Calculated properties

Q: What does r2SCAN+rVV10 give for Ca4YAsS4 (space group Immm)?
A: The V/N is 23.2 A^3/atom.

Q: What does HSE give for Ba2SiAs2 (space group P21/c)?
A: The calculated Eg (direct) is 1.14 eV and the calculated band gap with SOC is 0.79 eV.

Task: estimate the HSE result for Th6IrCl15 (space group Im-3m).
Answer: calculated Eg (direct) 1.74 eV, calculated band gap with SOC 1.76 eV and calculated minimum direct band gap with spin-orbit coupling 1.76 eV

Q: What does HSE06+D3(BJ) give for Zr2S4Br3Cl (space group P1, no. 1)?
A: The electron band mass is 2.49 m_e.

Q: What does HSE give for SrSnSi3O9 (space group P-6c2, no. 188)?
A: The ion-clamped dielectric constant is 2.65, the optical refractive index is 1.63, the optical birefringence is 0.009, the sub-bandgap reflectance is 0.057 and the αel is 15.9 Å³ per formula unit.

Task: estimate the r²SCAN result for IrIn2 (space group P4/mmm, no. 123).
Answer: calculated density 11.46 g/cm^3, mean nearest-neighbour distance 2.795 Å, lattice constant a 3.117 Å, lattice constant c 6.295 Å and mean distance d_avg of the 12 nearest atoms from the Ir site 2.903 Å

Task: estimate the r2SCAN+rVV10 with HSE06 band edges result for the As vacancy (V(As)) in As2Se3 (arsenic triselenide) (space group P-1, no. 2) (Wyckoff 2i, at 0.06 0.13 0.16 in direct coordinates) (remark: further charges may be stable; From another starting structure this defect rearranged the whole cell, so a lower form exists, its energies are upper limits, and its levels may be wrong).
Answer: number of singly occupied orbitals in the +1 charge state 0.00, number of singly occupied orbitals in the 0 charge state 1, number of singly occupied orbitals in the -1 charge state 0.00 and number of singly occupied orbitals in the -3 charge state 0.00

Q: What does r2SCAN+U give for 2H-copper aluminum oxide?
A: The net spin moment is 0.00 Bohr magnetons per atom.